DFT results

Within TPSS, Zn$_{2}$ScSi (P4/mmm) is found to have a unit cell volume (Z = 1) of 61.68 Å³.
ordered Sn$_{0.5}$Ge$_{0.125}$Si$_{0.375}$ (Pmm2) was studied in HSE03, where its unit cell volume equals 220.1 Å³, its number of atoms in the cell equals 8 and its volume per atom equals 27.51 Å³.